Task: estimate the HSE06 result for the (100) Al2AsP surface [P-4m2, No. 115] (AlP-terminated, with AlAs beneath, from the bulk band edges).
Answer: E_vac − E_VBM 5.90 eV

Q: What does r2SCAN give for PbCo2La2Ge3Si2 [Iba2, No. 45]?
A: The cell volume per atom is 19.3 Å³ per atom.